Q: What does r2SCAN give for Pd3AgAu12 in P4/mmm?
A: The mean atomic volume is 17 Å^3/atom.

Q: What does r2SCAN give for HfB12 in Fm-3m?
A: The elastic shear modulus is 212 GPa, the elastic modulus is 493 GPa, the Poisson's ratio ν is 0.16, the mass density is 5.11 g/cm³, the bulk modulus of elasticity is 242 GPa and the universal elastic anisotropy index is 0.39.

Task: estimate the r2SCAN result for V5In in Cmmm.
Answer: logarithmic volume derivative of the magnetic moment 3.18 and bulk modulus of elasticity 132 GPa

Q: What does OFR2 give for GeSi7 in P3m1 (-0.5% biaxial strain in the (10-10) plane)?
A: The strain energy is 0.794 meV atom⁻¹ and the avg. in-plane stress (+ = tension) is -1.091 GPa.

Task: estimate the r2SCAN result for HfZrMn4 in F-43m.
Answer: total magnetic moment per atom 0.8 μB per atom

Q: What does r²SCAN+rVV10 give for LiTl2BiBr6 in P21/c?
A: The bismuth electric field gradient (Vzz) is -2.46 ×10²¹ V/m², the asymmetry parameter η of the Bi EFG tensor is 0.26, the magnitude of CQ(Bi) is 25.1 MHz and the highest-frequency Bi NQR line is 4.15 MHz.

Q: What does r2SCAN give for Y2Ru3Al in R-3m?
A: The 4d-projected local density of states at the Fermi level per eV per yttrium atom is 0.44, the 4d-projected local density of states at the Fermi level per eV per ruthenium atom is 0.63 and the 3p-projected local density of states at the Fermi level per eV per aluminum atom is 0.27.

Task: estimate the r²SCAN+rVV10 result for TlAgBaCl6 in P312.
Answer: thallium electric field gradient (Vzz) -0.82 ×10²¹ V/m², asymmetry parameter η of the Tl EFG tensor 0.00, silver electric field gradient (Vzz) 0.75 ×10²¹ V/m², asymmetry parameter η of the Ag EFG tensor 0.00, barium electric field gradient (Vzz) -0.81 ×10²¹ V/m² and asymmetry parameter η of the Ba EFG tensor 0.02

Task: estimate the r²SCAN+rVV10 shifted to the HSE06 gap result for Tl2PuSbSe4 in P2/m.
Answer: principal refractive index at 589 nm (30° from a) 4.24, refractive index (589 nm, 48° from c) 4.46 and refractive index at 589 nm for light polarized along b 4.56

Task: estimate the r2SCAN result for Li2EuGeS4 in I-42m (T = 600 K).
Answer: third-order force as a percentage of the second-order force for classical thermal displacements 27, Γ_4ph as a percentage of Γ_total for heat-carrying phonons 12 and coherence contribution to lattice thermal conductivity in percent 17

Q: What does r²SCAN with spin–orbit coupling give for MgHfCoNi in F-43m?
A: The magnetocrystalline anisotropy coefficient is 0.63 MJ/m³ and the anisotropy energy E_ani is 0.23 meV per magnetic atom.

Q: What does PBEsol give for substitutional Pb on the Sb site in half-Heusler ZrRuSb (substitution level 1/8)?
A: The density of states N(E) averaged over approximately EF ± 0.4 eV is 1.099 states/eV per atom.

Q: What does r²SCAN+SOC give for V3Sb2 in R-3m?
A: The density of states N(E) averaged over approximately EF ± 0.2 eV is 0.795 states/eV per atom.

Q: What does r2SCAN give for a configurationally random alloy of Cr2Ga0.25Ge0.75C in P63/mmc?
A: The heat of formation is -0.1 eV per atom.

Q: What does r²SCAN+U+rVV10 shifted to the HSE06 gap give for KNiRuBr6 in P312?
A: The long-wavelength index of refraction is 2.01, the high-frequency dielectric constant ε∞ is 4.05, the refractive index at a wavelength of 589 nm is 2.16, the long-wavelength Δn is 0.132, the birefringence Δn at 589 nm is 0.280 and the photon energy hν at the 1 per micron onset of direct absorption is 2.03 eV.

Task: estimate the r²SCAN+rVV10 result for Rh2VTe6 in C2/m.
Answer: E_exfol 23.0 meV/Å^2, per-atom exfoliation energy 91 meV atom⁻¹ and exfoliation energy E_exf referenced to a more stable stacking sequence 23.4 meV/Å^2

Task: estimate the r2SCAN result for SrAu4Ge3 in P4/mmm.
Answer: optical dielectric constant (real part, 633 nm) -0.62 and imaginary part of the relative permittivity at 633 nm 16

Task: estimate the r²SCAN+U result for Sr6CoRu2O12 in C2/m.
Answer: spacing between the uppermost valence band and the next one of like spin 0.00 eV

Task: estimate the HSE06 result for substitutional S on the O site adjacent to substitutional Zr on the Ga site in monoclinic Ga2O3 (remark: S_O–Zr_Ga(+5) may not be converged; the host may rearrange around S_O–Zr_Ga(+5); S_O(+4) may not be converged; the host may rearrange around S_O(+4)).
Answer: binding energy (S_O (q = +4) + Zr_Ga (q = +1) → (S_O-Zr_Ga) (q = +5), > 0 is attractive) -1.49 eV

Task: estimate the r²SCAN+SOC result for SrMgAu5 in I-4m2 (remark: doubtful: it includes the strain energy of another functional's geometry).
Answer: heat of formation -0.6 eV per atom

Task: estimate the PBEsol result for ScMnAsO in P4/nmm (ferromagnetic alignment).
Answer: mean atomic volume 14 Å^3/atom

Task: estimate the PBEsol result for Zr2AlN MAX phase (along: 0 0 1).
Answer: ideal tensile strength (ITS) 26.59 GPa and ε at σ_max in tension 24 %

Task: estimate the HSE06 result for ZrNH in F-43m.
Answer: a-axis lattice constant 4.986 Å, mass density 5.691 g/cm³, average nearest-neighbor distance ⟨dNN⟩ 2.159 Å and min. internuclear distance 2.159 Å

Task: estimate the r²SCAN+D4 result for C26H16Se2 in P2/c.
Answer: heat of formation 0.0 eV per atom